Formula, Symmetry, Method, Result
Ag1 Li2 Sn1, F-43m, r²SCAN, interband ε2 at 3 eV 9.5; interband ε2 at 5 eV 5.9
Cu2 In7 Sr3, R-3m, r²SCAN, interband ε2 at 0.5 eV 84; interband ε2 at 0.75 eV 49; interband ε2 at 1 eV 42; interband ε2 at 1.25 eV 29; interband ε2 at 1.5 eV 25; interband ε2 at 2 eV 16
B1 Mg1 Rh3, Pm-3m, r²SCAN, interband ε2 at 3 eV 15; interband ε2 at 5 eV 4.9
Zr6CoZn2, P-62m, r²SCAN, interband ε2 at 3 eV 15; interband ε2 at 5 eV 8.9
Ca3 Ni6 Sn5, Immm, r²SCAN, interband ε2 at 3 eV 11; interband ε2 at 5 eV 6.8
Pt1 Ru6 V5, Immm, r²SCAN, interband ε2 at 0.5 eV 87; interband ε2 at 0.75 eV 60; interband ε2 at 1 eV 54; interband ε2 at 1.25 eV 49; interband ε2 at 1.5 eV 50; interband ε2 at 2 eV 48
V1 Zn4 Zr1, F-43m, r²SCAN, interband ε2 at 0.5 eV 31; interband ε2 at 0.75 eV 34; interband ε2 at 1 eV 24; interband ε2 at 1.25 eV 26; interband ε2 at 1.5 eV 31; interband ε2 at 2 eV 30
Au2 La2 Y1, P4/mbm, r²SCAN, interband ε2 at 0.5 eV 92; interband ε2 at 0.75 eV 52; interband ε2 at 1 eV 47; interband ε2 at 1.25 eV 40; interband ε2 at 1.5 eV 21; interband ε2 at 2 eV 10